| Compound | Space group | Case | Theory | Peak power factor with electrons at 300 K for 10 fs [μW/(cm K²)] | Peak power factor with holes at 300 K for 10 fs [μW/(cm K²)] |
|---|---|---|---|---|---|
| Zn4P2Se | I-4m2 | temperature: 300, doping: 18 | a relaxation time of 10 fs in r2SCAN with spin-orbit coupling | 1.8 | 10.1 |